Computed values

crystal & symmetry & theory & lattice vibrational entropy at 50 K [J/(mol K)] & lattice vibrational entropy at 100 K [J/(mol K)] & lattice vibrational entropy at 200 K [J/(mol K)] & lattice vibrational entropy at 298 K [J/(mol K)] & lattice vibrational entropy at 600 K [J/(mol K)] & lattice vibrational entropy at 1000 K [J/(mol K)] \\
\hline
AgScSeS & #8 & DFT (r2SCAN) & 23.6 & 58.4 & 112.8 & 149.2 & 216.8 & 267.2 \\